Within HSE06, the carbon-tantalum pair (C$_{\mathrm{O}}$–Ta$_{\mathrm{Hf}}$) in baddeleyite-type HfO$_{2}$ (remark: C_O–Ta_Hf(+7) may not be converged; the host may rearrange around C_O(+6); C_O(+6) may not be converged) is found to have an E$_{bind}$ for Fermi level at the host's own trapped hole's level (isolated defects minus complex) of -1.99 eV.